The (001) surface of CaMgSnO4 in Imma (ending in Ca over 2 O, from the bulk band edges) was studied in r²SCAN, where its surface ionization energy equals 5.07 eV.